HfNi$_{2}$Al$_{5}$ (I4/mmm); PBEsol+DMFT; Sommerfeld coefficient γ 5.808 mJ/(mol K²)
Co$_{2}$Pt$_{3}$ (C2/m); PBEsol+DMFT; Sommerfeld coefficient γ 75.75 mJ/(mol K²)
Y$_{2}$Co$_{3}$RuP$_{4}$ (C222); PBEsol+DMFT; Sommerfeld coefficient γ 28.02 mJ/(mol K²)
Ta$_{2}$W$_{3}$Nb$_{2}$ (R$\bar{3}$m); PBEsol+DMFT; Sommerfeld coefficient γ 13.797 mJ/(mol K²)
MgIrRhAl (F-43m), (110) surface, 4.3 Å film; PBEsol+DMFT; Sommerfeld coefficient γ 8.308 mJ/(mol K²)
Nb$_{4}$Ga$_{3}$ (I4/mmm); PBEsol+DMFT; Sommerfeld coefficient γ 14.770 mJ/(mol K²)
AlB2-type chromium diboride (CrB2); PBEsol+DMFT; Sommerfeld coefficient γ 17.940 mJ/(mol K²) [lab value: Sommerfeld coefficient 13.59 mJ/(mol K²)]
Ru$_{3}$Ag$_{2}$Co$_{7}$ (P3m1); PBEsol+DMFT; Sommerfeld coefficient γ 144.7 mJ/(mol K²)